CuSnSb (I4mm) by rVV10 → unit cell volume 139.6 Å³, number of atoms in the cell 6, volume per atom 23.27 Å³
CaGeN2 (Pna21) by r2SCAN → unit cell volume 217.0 Å³, number of atoms in the cell 16
Ni$_{2}$PdSn$_{4}$ (R-3m) by r2SCAN → volume of the conventional unit cell (hexagonal axes, 21 atoms) 401.3 Å³, volume per atom 19.11 Å³
ZrSi$_{3}$CGe$_{3}$ (Pmm2) by MACE-MPA-0 (machine-learned potential) → unit cell volume (Z = 1) 157.9 Å³
Cd$_{2}$HgZnTe$_{4}$ (P-4m2) by Stillinger-Weber (force field) → conventional cell volume 259.2 Å³, number of formula units Z 1
Mn (manganese) (Fm-3m) by PBEsol → unit cell volume (4 atoms) 41.43 Å³
Y$_{2}$ThSiON$_{4}$ (I4/mcm) by HSEsol → volume of the conventional unit cell 433.1 Å³, number of formula units Z 4, volume per atom 12.03 Å³
Li$_{2}$Fe$_{2}$Si$_{3}$O$_{10}$ (P1) by r2SCAN+U → unit cell volume 420.9 Å³, number of atoms in the cell 34
KBaTa$_{2}$O$_{6}$ (Fm-3m) by r2SCAN → unit cell volume (40 atoms) 528.4 Å³
TiHf$_{3}$C$_{3}$N (R3m) by PBE → cell volume V (hexagonal axes) 283.1 Å³, number of formula units Z 3
Tm3Sb5O12 (I-43m) by r2SCAN → unit cell volume (80 atoms) 1215 Å³
AgInSn$_{3}$ (C2/m) by r2SCAN → volume of the conventional unit cell 524.8 Å³, number of atoms in the cell 20, volume per atom 26.24 Å³